Calculated properties

[DFT-r2SCAN] PdRuY2 in P4/mmm: superconducting temperature at other mu star (0.10) = 0.00 K, superconducting temperature at other mu star (0.16) = 0.00 K
[DFT-r2SCAN] AlB2-type ScB2 in P6/mmm: superconducting temperature at other mu star (0.10) = 0.48 K, superconducting temperature at other mu star (0.16) = 0.00 K
[DFT-r2SCAN] GaNiCa2 in R3m: superconducting temperature at other mu star (0.10) = 1.6 K, superconducting temperature at other mu star (0.16) = 0.59 K
[DFT-r2SCAN] Pd2LaGe2 in I4/mmm: superconducting temperature at other mu star (0.10) = 3.0 K, superconducting temperature at other mu star (0.16) = 1.5 K
[DFT-r2SCAN] MoSc in P4/nmm: superconducting temperature at other mu star (0.10) = 0.00 K, superconducting temperature at other mu star (0.16) = 0.00 K
[DFT-r2SCAN] PdCoP in P4/nmm: superconducting temperature at other mu star (0.10) = 0.00 K, superconducting temperature at other mu star (0.16) = 0.00 K
[DFT-r2SCAN] C15 Mo2Zr: superconducting temperature at other mu star (0.10) = 0.00 K, superconducting temperature at other mu star (0.16) = 0.00 K
[DFT-r2SCAN] Ru7Ta in P-6m2: superconducting temperature at other mu star (0.10) = 9.1 K, superconducting temperature at other mu star (0.16) = 5.0 K